crystal; symmetry; case; theory; empty surface states below conduction bottom [eV]; tensile surface stress averaged over directions [N/m]
BaCaCoN2; C2/m; (010) surface, BaCaCoN2-terminated, with BaCaCoN2 beneath; r²SCAN; 0.19; 0.7